{"formula": "Ir₄Sn₃Pb₅", "sg": "#215", "xc": "PET-MAD-S 1.6 (machine-learned potential)", "unit-cell volume [Å³]": 280.7, "number of atoms in the cell": 12, "volume per atom [Å³]": 23.39}
{"formula": "Ga₄GeAs₂S", "sg": "#121", "xc": "r2SCAN+rVV10", "unit-cell volume (16 atoms) [Å³]": 354.7}
{"formula": "CaMg5Se6", "sg": "Cm", "xc": "r²SCAN", "unit-cell volume [Å³]": 663.6, "number of atoms in the cell": 24}
{"formula": "MnZrNbO6", "sg": "P42nm", "xc": "r2SCAN+U", "unit-cell volume [Å³]": 212.0, "number of formula units Z": 2}
{"formula": "GaBAs₂", "sg": "#115", "xc": "PET-OMAD-S (machine-learned potential)", "unit-cell volume (4 atoms) [Å³]": 71.22}
{"formula": "MgTiF₆", "sg": "#148", "xc": "SevenNet-l3i5 (machine-learned potential)", "remark": "doubtful", "unit-cell volume (hexagonal axes, Z = 3) [Å³]": 351.3}
{"formula": "Sr₂ZnH₆", "sg": "#139", "xc": "PBEsol", "unit-cell volume (18 atoms) [Å³]": 202.8}
{"formula": "KSbS2", "sg": "C2/c", "xc": "PET-MAD-S 1.6 (machine-learned potential)", "unit-cell volume (16 atoms) [Å³]": 477.6, "volume per atom [Å³]": 29.85}
{"formula": "Zr₃TiTa₄Si₄", "sg": "#107", "xc": "HSE06", "unit-cell volume (24 atoms) [Å³]": 423.9}
{"formula": "KCoTeCl", "sg": "#129", "xc": "r2SCAN+rVV10", "unit-cell volume (8 atoms) [Å³]": 235.9}
{"formula": "Nb₆RhSn", "sg": "#200", "xc": "r²SCAN", "unit-cell volume (Z = 1) [Å³]": 142.5}
{"formula": "TaNbAl₄", "sg": "#216", "xc": "OFR2", "unit-cell volume (24 atoms) [Å³]": 371.5, "volume per atom [Å³]": 15.48}
{"formula": "KFeO₂", "sg": "#61", "xc": "r2SCAN+U", "unit-cell volume [Å³]": 1000, "number of atoms in the cell": 64}
{"formula": "InTaO4", "sg": "P-4m2", "xc": "MACE-MPA-0 (machine-learned potential)", "unit-cell volume [Å³]": 69.53, "number of atoms in the cell": 6, "volume per atom [Å³]": 11.59}
{"formula": "TiGaCl₆", "sg": "#146", "xc": "r2SCAN+rVV10", "unit-cell volume (hexagonal axes) [Å³]": 568.6, "number of atoms in the cell": 24}
{"formula": "CsCuO", "sg": "#139", "xc": "r2SCAN+U", "unit-cell volume [Å³]": 585.6, "number of formula units Z": 8}
{"formula": "SnBr₂", "sg": "#12", "xc": "LDA", "unit-cell volume (18 atoms) [Å³]": 526.2}
{"formula": "C₂₄H₁₂Cl₄N₄O₂S₈", "sg": "#2", "xc": "LDA", "unit-cell volume (Z = 1) [Å³]": 633.7, "volume per atom [Å³]": 11.74}
{"formula": "TaNbCu₃Al₃", "sg": "#99", "xc": "mBEEF", "unit-cell volume [Å³]": 115.4, "number of formula units Z": 1}
{"formula": "TiOsTe", "sg": "F-43m", "xc": "WC", "unit-cell volume (Z = 4) [Å³]": 232.9}
{"formula": "Ga₂AlPAs₂", "sg": "#44", "xc": "PBE", "unit-cell volume (12 atoms) [Å³]": 272.2}
{"formula": "Si₄B₆O₁₇", "sg": "#5", "xc": "r2SCAN+rVV10", "unit-cell volume [Å³]": 1060, "number of atoms in the cell": 54}
{"formula": "PtV2S4Se2", "sg": "C2/m", "xc": "vdW-DF-C09", "unit-cell volume [Å³]": 317.9, "number of atoms in the cell": 18}
{"formula": "BaMgAg₂V₂O₈", "sg": "#147", "xc": "B1WC", "unit-cell volume (Z = 1) [Å³]": 184.8}